| formula | symmetry | theory | result |
|---|---|---|---|
| hexagonal Mg3ReH7 | No. 194 | DFT (r2SCAN) | energy above the convex hull 0.0 meV per atom; cohesive energy of the solid 2.95 eV per atom; crystallographic density D_x 4.16 g cm⁻³; ΔH_f (incl. SOC) -0.304 eV per atom |
| BaLaGa3O7 | Cmm2 | DFT (r2SCAN) | energy above the convex hull 0.0 meV per atom; cohesive energy of the solid 5.54 eV per atom; crystallographic density D_x 5.49 g cm⁻³ |
| orthorhombic FrLa2F7 | No. 65 | DFT (r2SCAN) | energy above the convex hull 51 meV per atom; crystallographic density D_x 4.91 g cm⁻³; ΔH_f (incl. SOC) -4.118 eV per atom |
| trigonal K3Na2TiF9 | No. 164 | DFT (r2SCAN) | energy above the convex hull 34 meV per atom; cohesive energy of the solid 4.42 eV per atom; crystallographic density D_x 2.78 g cm⁻³ |
| orthorhombic Cs3KF4 | No. 65 | DFT (r2SCAN) | energy above the convex hull 25 meV per atom; cohesive energy of the solid 3.65 eV per atom; crystallographic density D_x 4.25 g cm⁻³ |
| monoclinic C8H9NS | No. 14 | r²SCAN+rVV10 | energy above the convex hull 137 meV per atom; cohesive energy of the solid 4.83 eV per atom; crystallographic density D_x 1.38 g cm⁻³ |
| K2NbH6 | P-62m | DFT (r2SCAN) | energy above the convex hull 55 meV per atom; cohesive energy of the solid 2.69 eV per atom; crystallographic density D_x 2.70 g cm⁻³ |
| monoclinic CsAl2P5O16 | No. 7 | DFT (r2SCAN) | energy above the convex hull 0.0 meV per atom; cohesive energy of the solid 5.56 eV per atom; crystallographic density D_x 3.13 g cm⁻³ |
| CoCm7Cl12 | R-3 | r²SCAN+U+rVV10 | energy above the convex hull 92 meV per atom; crystallographic density D_x 6.24 g cm⁻³; total magnetic moment 0.00 μB per formula unit; ΔH_f (incl. SOC) -1.917 eV per atom |